DFT results

MgPdPt (Pm, #6)
functional: r²SCAN
average net Bader charge per Mg atom: 1.61 e
average net Bader charge per Pd atom: -0.69 e
average net Bader charge per Pt atom: -0.92 e

CrAu14Sb (Amm2, #38)
functional: r²SCAN
magnetic moment per atom: 0.00 μB per atom

(001)-oriented X2-Lu2SiO5 surface, terminated by Lu over O, from the bulk band edges
functional: HSE
surface IP: 6.01 eV

Ni3Ag (Pmm2, #25)
functional: DFT-LDA
remark: doubtful: it includes the strain energy of another functional's geometry
ΔH_f: 0.26 eV per atom

ZnIn2CrF6 (I4/mmm, #139)
functional: r²SCAN+U
remark: has imaginary modes
frequency of the most unstable phonon mode: -57 cm^-1
ω_max: 523 cm^-1
zone-center wavenumber ν_LO of the highest longitudinal mode: 504 cm^-1

C3H4N2OS (P2_1/c, #14)
functional: r²SCAN+rVV10
E_above_hull: 129 meV/atom
cohesive energy per atom: 4.65 eV per atom
calculated density: 1.74 g/cm³

CaNiAsN (P4/nmm, #129)
functional: r²SCAN
mean Ca Bader volume: 12.5 Å^3
mean Ni Bader volume: 12.5 Å^3
mean As Bader volume: 17.2 Å^3
mean N Bader volume: 16.9 Å^3

PuS3 (P2_1/m, #11)
functional: r²SCAN+rVV10
site-resolved magnetic moment (Pu): 4.08 Bohr magnetons